[r2SCAN shifted to the HSE06 gap with spin–orbit coupling] monoclinic Zn3PAt3 [Pm]: refractive index for 589 nm light polarised parallel to the b-axis = 2.85, n (λ = 589 nm, E at 36° to a) = 2.89, principal index of refraction at λ = 589 nm with vibration direction 36° from c = 2.95
[r²SCAN] Mg2IrSi2 [C2/m]: ⟨V_Bader⟩(Mg) = 6.2 Å^3, ⟨V_Bader⟩(Ir) = 28.9 Å^3, ⟨V_Bader⟩(Si) = 21.3 Å^3
[r²SCAN] orthorhombic rhodium silicide (Rh5Si3) [Pbam]: interband part of Im ε(ω) at a photon energy of 0.5 eV = 54, interband part of Im ε(ω) at a photon energy of 0.75 eV = 42, interband part of Im ε(ω) at a photon energy of 1 eV = 31, interband part of Im ε(ω) at a photon energy of 1.25 eV = 29, interband part of Im ε(ω) at a photon energy of 1.5 eV = 25, interband part of Im ε(ω) at a photon energy of 2 eV = 27
[r²SCAN] tetragonal calcium palladium silver germanide (CaPdAgGe2) [I-4m2], (0 0 1)-oriented surface, terminated by half a layer of Ge, with Ca beneath: E_vac − E_F = 4.07 eV
[an estimate of Ce³⁺'s light (r2SCAN+U ΔSCF and a learned potential's force constants)] Cs2CaH4 [I4/mmm]: Ce(III) luminescence Stokes shift (est.) = 0.28 eV, predicted full width at half maximum of each of the two Ce³⁺ emission sub-bands at 300 K = 313 meV
[r2SCAN+rVV10] monoclinic C13H11ClN2O2 [P21]: convex hull distance ΔE_hull = 372 meV/atom, cohesive energy (E_coh) = 4.96 eV atom⁻¹, volumetric mass density = 1.52 g cm⁻³
[r2SCAN+rVV10] rhombohedral palladium telluride (Pd3Te4) [R-3m]: volume = 23.3 Å^3/atom
[r2SCAN with HSE06's shift] amorphous Ge15Te75Se10 (remark: a learned potential made the glass): n (λ = 1550 nm) = 4.386